Computed values

intermetallic RuSn3Pb5 (#38) by GGA-PBEsol → volume of the conventional unit cell 478.8 Å³, number of formula units Z 2, volume per atom 26.60 Å³
In2PAs (P-4m2) by PET-OMat-S (machine-learned potential) → unit-cell volume 112.1 Å³, number of formula units Z 1
PtS2Se4Zr2 (#156) by rVV10 → conventional cell volume (9 atoms) 214.9 Å³, volume per atom 23.88 Å³
ordered In0.125Ga0.625Al0.25As (#160) by r²SCAN → conventional cell volume (hexagonal axes) 1127 Å³, number of atoms in the cell 48
lithium silver tantalum telluride (Li2AgTaTe4) (#111) by r²SCAN → unit cell volume 281.4 Å³, number of formula units Z 1, volume per atom 35.18 Å³
lutetium carbide (Lu5C) (#166) by HSE06 → volume of the conventional unit cell (hexagonal axes, Z = 3) 467.8 Å³, volume per atom 25.99 Å³
BiAs (bismuth arsenide) (#160) by r²SCAN → volume of the conventional unit cell (hexagonal axes) 171.9 Å³, number of atoms in the cell 6
yttrium titanium nitride (Y2TiN2) (#11) by r²SCAN → conventional cell volume 158.1 Å³, number of formula units Z 2
As2Mg4O (#139) by r²SCANh → conventional cell volume 229.0 Å³, number of atoms in the cell 14
SC16 gallium arsenide by r²SCAN → conventional cell volume 337.3 Å³, number of atoms in the cell 16, volume per atom 21.08 Å³
intermetallic Cr3Al (#225) by OFR2 (remark: doubtful) → unit cell volume 202.2 Å³, number of formula units Z 4, volume per atom 12.64 Å³
Pd6Be (I222) by r²SCAN → unit cell volume (28 atoms) 403.2 Å³
SrNa2SeS (C2/m) by r²SCAN → cell volume V 522.5 Å³, number of formula units Z 4, volume per atom 26.12 Å³
lead molybdenum fluoride (PbMoF6) (#87) by r²SCAN → volume of the unit cell (16 atoms) 324.1 Å³, volume per atom 20.26 Å³
ZnTe (R3m) by r²SCAN → cell volume V (hexagonal axes) 857.8 Å³, number of atoms in the cell 30
gold nickel arsenide (Au5NiAs) (#123) by r²SCAN+rVV10 → conventional cell volume (Z = 1) 122.1 Å³, volume per atom 17.44 Å³